r²SCAN gives ZrH3 (Pm-3n) (remark: the crystal is unstable) an energy given off on taking up solid Al of 1.14 eV per Al atom.